Computed values

MgNi4Al8 (I4/mmm, tetragonal) / r2SCAN meta-GGA / real part of the relative permittivity at 633 nm: -0.59 / absorptive part ε2 of the complex permittivity for 633 nm light: 17
PdPtSe2O6 (P-1, triclinic) / HSE06+BSE / first bright exciton energy EX: 2.346 eV
Mg2GaBiO6 (R3, rhombohedral) / PBEsol+D3(BJ) / computed band gap: 1.10 eV
TiIrAl (P63/mmc, hexagonal) / r2SCAN meta-GGA / Al NQCC (absolute value): 8.43 MHz / frequency of the uppermost Al NQR line: 2.53 MHz
Ge5Si11 (P1, triclinic) / r2SCAN meta-GGA / stiffness matrix element C24: 6.9 GPa / stiffness matrix element C25: -5.0 GPa / stiffness matrix element C26: 1.5 GPa / stiffness matrix element C34: -5.0 GPa / stiffness matrix element C35: 7.7 GPa / stiffness matrix element C36: 11.5 GPa
La2RuRh3As4 (P-4m2, tetragonal), (001) face, La termination above Rh / r2SCAN meta-GGA / work function Φ: 2.42 eV
Pd15Se2 (P4mm) / r2SCAN meta-GGA / formation energy per atom: -0.08 eV/atom
Hf2Pd3Cu3 (R32, rhombohedral) / r2SCAN meta-GGA / stiffness matrix element C11: 221 GPa / stiffness matrix element C12: 152 GPa / stiffness matrix element C13: 144 GPa / stiffness matrix element C33: 206 GPa / stiffness matrix element C44: 66.2 GPa / stiffness matrix element C14: 40.7 GPa